Calculated properties

triclinic LiWCl6 (P1, No. 1) by r2SCAN+U+rVV10 → layer exfoliation energy 12.4 meV/Å^2, energy of exfoliation 51 meV/atom, ionisation energy of the monolayer 7.12 eV
rhombohedral Ga2ZrI6 (R-3, No. 148) by r2SCAN+rVV10 → layer exfoliation energy 12.5 meV/Å^2, energy of exfoliation 71 meV/atom, ionisation energy of the monolayer 5.43 eV